First-principles data

## ordered Cs₀.₂₅K₀.₇₅Cl (space group Pm3̄m, No. 221)
hybrid DFT (HSE06) results
remark: doubtful: it includes the strain energy of another functional's geometry
enthalpy of mixing ΔH_mix from the Fm3̄m end members KCl and CsCl: 35.03 meV per atom